Simulation summary

According to DFT (PBEsol), Mo2VN3 (R32) has a coefficient of linear expansion at 300 K averaged over the three principal axes of 5.430 ppm/K, a thermodynamic Grüneisen parameter γth at 300 K of 1.828, a Cp at 300 K of 113.88 J/(mol K) and an entropy at 298.15 K of 90.42 J/(mol K).

At the r2SCAN meta-GGA level, CaYZn2 (P4/mmm) shows an energy above the ground-state hull of 15 meV per atom, a cohesion energy of 2.61 eV/atom, an electronic DOS g(EF) of 0.48 per eV per atom, a band value of the electronic specific heat coefficient of 4.48 mJ/(mol K²) and a density ρ of 4.64 g cm⁻³.

At the r2SCAN meta-GGA level, Mn4Y3LaSi4 (P4mm) shows an energy above the ground-state hull of 12 meV per atom, a cohesion energy of 4.64 eV/atom, an electronic DOS g(EF) of 0.42 per eV per atom, a band value of the electronic specific heat coefficient of 11.9 mJ/(mol K²) and a density ρ of 5.09 g cm⁻³.

At the r2SCAN meta-GGA level, Ni3Sb with 5 of 18 Ni atoms replaced by Ag and 3 of 6 Sb atoms by Ga (remark: it fails the test of stability) shows a relative formation volume of -14.6 %, a formation enthalpy of -0.0158 eV/atom and a signed distance to the convex hull of competing phases (negative if stable) of 0.19 eV/atom.

At the r²SCAN+rVV10 level, Bi2PdRhSr2 (Ibam) shows an energy above the ground-state hull of 111 meV per atom, a cohesion energy of 3.86 eV/atom, an electronic DOS g(EF) of 0.78 per eV per atom, a band value of the electronic specific heat coefficient of 11.10 mJ/(mol K²), a density ρ of 8.14 g cm⁻³ and a DFT+SOC formation energy of -0.622 eV/atom.

At the PBEsol+DMFT level, ordered Ta0.5Nb1.5Ga (Amm2) shows a γ of 8.019 mJ/(mol K²).

According to PBEsol+DMFT, Pd3V (P63/mmc) (biaxially strained by +1.5% in the (0001) plane) has a γ of 32.772 mJ/(mol K²).

At the PBEsol+DMFT level, RhPt3 (Pm-3m) shows a γ of 20.180 mJ/(mol K²).

At the r2SCAN meta-GGA level, Mn2Pt5Cu (I4/mmm) shows an energy above the ground-state hull of 0.0 meV per atom, a cohesion energy of 5.35 eV/atom, an electronic DOS g(EF) of 0.46 per eV per atom, a band value of the electronic specific heat coefficient of 8.72 mJ/(mol K²), a density ρ of 16.38 g cm⁻³ and a DFT+SOC formation energy of -0.484 eV/atom.

According to PBEsol+DMFT, RhYPO (P4/nmm) has a γ of 6.884 mJ/(mol K²).

At the r²SCAN+rVV10 level, amorphous Si0.8Y0.14Mg0.06O0.748N0.748 (remark: a learned potential made the glass) shows a vibrational entropy at 300 K of 1.58 k_B per atom and a zero-point energy of 101 meV per atom.

At the r2SCAN meta-GGA level, ordered Mg0.25Zn0.75Se (P-43m) shows a S_vib(50 K) of 9.0 J/(mol K), a S_vib(100 K) of 25.6 J/(mol K), a S_vib(200 K) of 52.4 J/(mol K), a S_vib(298 K) of 70.4 J/(mol K), a S_vib(600 K) of 104.2 J/(mol K) and a S_vib(1000 K) of 129.4 J/(mol K).

At the r2SCAN meta-GGA level, La4Ni2In3 (P2/m) shows an energy above the ground-state hull of 16 meV per atom, a cohesion energy of 4.12 eV/atom, an electronic DOS g(EF) of 0.75 per eV per atom, a band value of the electronic specific heat coefficient of 15.93 mJ/(mol K²) and a density ρ of 7.08 g cm⁻³.

According to DFT (PBEsol), fluorite-type NiSi2 has a coefficient of linear expansion at 300 K averaged over the three principal axes of 9.892 ppm/K, a thermodynamic Grüneisen parameter γth at 300 K of 1.682, a Cp at 300 K of 65.88 J/(mol K) and an entropy at 298.15 K of 64.89 J/(mol K). When it is measured, the linear thermal expansion coefficient is 12.06 10⁻⁶/K and the standard entropy is 65.3 J/(mol K) (298 K).

At the r2SCAN meta-GGA level, SnGa3Rh4La2 (P-4m2) shows an energy above the ground-state hull of 22 meV per atom, a cohesion energy of 5.00 eV/atom, an electronic DOS g(EF) of 0.52 per eV per atom, a band value of the electronic specific heat coefficient of 12.2 mJ/(mol K²), a density ρ of 8.64 g cm⁻³ and a DFT+SOC formation energy of -0.858 eV/atom.

At the r2SCAN meta-GGA level, PdIrCo2 (P4/mmm) shows an energy above the ground-state hull of 64 meV per atom, a cohesion energy of 5.11 eV/atom, an electronic DOS g(EF) of 0.74 per eV per atom, a band value of the electronic specific heat coefficient of 6.96 mJ/(mol K²), a density ρ of 13.15 g cm⁻³ and a DFT+SOC formation energy of 0.054 eV/atom.

According to r2SCAN meta-GGA, GaIrFe6 (R-3m) has an energy above the ground-state hull of 28 meV per atom, a cohesion energy of 4.87 eV/atom, an electronic DOS g(EF) of 0.49 per eV per atom, a band value of the electronic specific heat coefficient of 9.20 mJ/(mol K²), a density ρ of 9.91 g cm⁻³ and a DFT+SOC formation energy of -0.120 eV/atom.

According to r2SCAN meta-GGA, SnZr3N (Cmcm) has an energy above the ground-state hull of 0.0 meV per atom, a cohesion energy of 6.17 eV/atom, an electronic DOS g(EF) of 0.39 per eV per atom, a band value of the electronic specific heat coefficient of 4.65 mJ/(mol K²), a density ρ of 7.35 g cm⁻³ and a DFT+SOC formation energy of -1.144 eV/atom.

At the r2SCAN meta-GGA level, La6ZrO12 (R-3) shows an energy above the ground-state hull of 92 meV per atom, a cohesion energy of 6.79 eV/atom, an electronic DOS g(EF) of 0.39 per eV per atom, a band value of the electronic specific heat coefficient of 17.5 mJ/(mol K²) and a density ρ of 5.96 g cm⁻³.

At the r2SCAN meta-GGA level, MgHfCo2 (P4/mmm) shows an energy above the ground-state hull of 66 meV per atom, a cohesion energy of 4.54 eV/atom, an electronic DOS g(EF) of 0.29 per eV per atom, a band value of the electronic specific heat coefficient of 2.76 mJ/(mol K²), a density ρ of 8.84 g cm⁻³ and a DFT+SOC formation energy of -0.164 eV/atom.

According to r²SCAN+U, harmonic, VCuO3 (Pnma) has a r2SCAN+U top-to-bottom frequency ratio of the first phonon gap (1 if gapless) of 1.26, a zero-point energy (r2SCAN+U) of 65.8 meV per atom and a vibrational contribution to the entropy at T = 298 K from r2SCAN with a Hubbard U correction of 124.5 J/(mol K).

According to r²SCAN+rVV10, PtTe (R-3m) has a heat capacity Cv at 50 K of 21.2 J/(mol K), a heat capacity Cv at 100 K of 38.0 J/(mol K), a heat capacity Cv at 200 K of 46.4 J/(mol K), a heat capacity Cv at 298 K of 48.2 J/(mol K), a heat capacity Cv at 600 K of 49.4 J/(mol K) and a heat capacity Cv at 1000 K of 49.8 J/(mol K). Experimentally, PtTe (C2/m) has a heat capacity of 11.93 cal/(mol K) (298 K).

According to first-order quasi-harmonic phonons in HSE06 (with r²SCAN's k-mesh correction), LiBC (P63/mmc) has a HSE06 bulk modulus (Reuss average) at 300 K of 122.8 GPa, a linear expansion coefficient α averaged over 300–1000 K with the HSE06 hybrid functional of 12.4 ppm/K, a mean linear thermal expansivity αV/3 at 300 K from HSE06 of 9.4 ppm/K, a Grüneisen γ (300 K, HSE06) of 1.22, an isobaric molar heat capacity at 300 K using the HSE06 hybrid functional of 39.9 J/(mol K) and a HSE06 thermal pressure coefficient at 300 K of 3.49 MPa/K.

According to PBEsol+DMFT, Ga5Ru2Sr (Immm) has a γ of 10.384 mJ/(mol K²).

According to PBEsol+DMFT, the (0 0 1) face of BiNiSe (P213) (9.2 Å thick) has a γ of 5.805 mJ/(mol K²).

At the r2SCAN meta-GGA level, Rb2CaH4 (I4/mmm) shows a S_vib(50 K) of 30.1 J/(mol K), a S_vib(100 K) of 69.3 J/(mol K), a S_vib(200 K) of 126.0 J/(mol K), a S_vib(298 K) of 170.1 J/(mol K), a S_vib(600 K) of 266.7 J/(mol K) and a S_vib(1000 K) of 348.6 J/(mol K).

According to r²SCAN+U, Ce2RbO4 (Cmcm) has an electronic DOS g(EF) of 1.18 per eV per atom, a band value of the electronic specific heat coefficient of 19.53 mJ/(mol K²) and a density ρ of 5.79 g cm⁻³.

At the r2SCAN meta-GGA level, green phase CuDy2BaO5 shows a S_vib(50 K) of 17.1 J/(mol K), a S_vib(100 K) of 62.1 J/(mol K), a S_vib(200 K) of 149.4 J/(mol K), a S_vib(298 K) of 218.7 J/(mol K), a S_vib(600 K) of 360.9 J/(mol K) and a S_vib(1000 K) of 472.5 J/(mol K).

At the r2SCAN meta-GGA level, Gd5As2O10I (C2/m) shows a S_vib(50 K) of 43 J/(mol K), a S_vib(100 K) of 139 J/(mol K), a S_vib(200 K) of 315 J/(mol K), a S_vib(298 K) of 452 J/(mol K), a S_vib(600 K) of 734 J/(mol K) and a S_vib(1000 K) of 956 J/(mol K).

According to PBEsol+DMFT, Nb2SiC (P63/mmc) has a γ of 3.236 mJ/(mol K²).

At the PBEsol+DMFT level, NbCo3Al2 (P4/mmm) shows a γ of 9.114 mJ/(mol K²).

According to r2SCAN meta-GGA, Co3GeSi2 (P6/mmm) has an energy above the ground-state hull of 99 meV per atom, a cohesion energy of 4.82 eV/atom, an electronic DOS g(EF) of 0.29 per eV per atom, a band value of the electronic specific heat coefficient of 4.08 mJ/(mol K²) and a density ρ of 6.72 g cm⁻³.